Crystal, Symmetry, Theory, Result
matlockite (PbClF), "P4/nmm, No. 129", DFT (r2SCAN), unit-cell volume 122.5 Å³; number of formula units Z 2; volume per atom 20.42 Å³
Ni2RuMgC, "P4/mmm, No. 123", AM05, conventional cell volume 57.11 Å³; number of atoms in the cell 5
In12Sb3PO28, "C2/m, No. 12", hybrid DFT (HSE06), volume of the unit cell 1033 Å³; number of atoms in the cell 88
Sb2V2P3Cl3, "Pmm2, No. 25", MACE-MPA-0 (machine-learned potential), volume of the conventional unit cell 248.2 Å³; number of atoms in the cell 10; volume per atom 24.82 Å³